{"compound": "AuSbS2", "space_group": "P21/c", "method": "r2SCAN meta-GGA", "cell volume V (Z = 4) [Å³]": 457.1}
{"compound": "cubic cesium lead tribromide", "method": "PET-OMAD-S (machine-learned potential)", "unit cell volume [Å³]": 202.6, "number of formula units Z": 1}
{"compound": "TiGe", "space_group": "F-43m", "method": "DFT (PBEsol)", "unit-cell volume (8 atoms) [Å³]": 191.2}
{"compound": "WMo2Se2Te4", "space_group": "P-6m2", "method": "r2SCAN+rVV10", "unit cell volume (9 atoms) [Å³]": 222.1}